Computed values

tetragonal CrSiPO (P4/nmm)
functional: r²SCAN
largest spin moment within a sphere: 2.86 μB

monoclinic AuInTe2 (C2/c)
functional: DD-RSH-CAM with spin-orbit coupling
calculated band gap: 1.37 eV

cubic Ba4LaSn3O12 (Im-3m)
functional: r²SCAN
unscreened plasma energy of free electrons: 1.09 eV
sunlight absorbed by an opaque piece: 90 %
daylight through a 10 nm film: 97 %
mean interband ε2 from 800 to 2500 nm: 1.3

monoclinic MnSbSe2Cl (C2/m)
functional: r2SCAN+rVV10 shifted to the HSE06 gap
calculated onset above band gap: 0.24 eV
onset of direct absorption at 10 per μm: 2.47 eV
direct absorption at 589 nm: 0.00 per μm
efficiency of an ideal solar cell 0.5 μm thick by direct absorption: 15.4 %

orthorhombic LiSr2NH2 (Pnma)
functional: r2SCAN+SOC
remark: The holes are so heavy that they may hop rather than move in bands, which the calculation assumes
undoped conductivity over relaxation time (900 K): 0.00035 ×10¹⁸ per Ω m s

orthorhombic YMnInS3 (Cmcm)
functional: r²SCAN
electron density of states mass: 5.4 m_e
effective density of conduction states at 300 K: 3.1e+20 per cm³
distance to the next conduction band of its spin: 0.00 eV
hole mass: 1.2 m_e
hole density of states mass: 1.8 m_e
effective density of valence states at 300 K: 5.8e+19 per cm³

monoclinic LaSn3Se6 (P21/m)
functional: r2SCAN+rVV10
field gradient Vzz (La): 3.42 ×10²¹ V/m²
field gradient's asymmetry (La): 0.26
quadrupole coupling size (La): 17.0 MHz
highest NQR line (La): 3.62 MHz

hexagonal LaSc2Ni9 (P63/mmc)
functional: r²SCAN
mean Bader basin volume (La): 18.8 Å³
mean Bader basin volume (Sc): 10.7 Å³
mean Bader basin volume (Ni): 13.7 Å³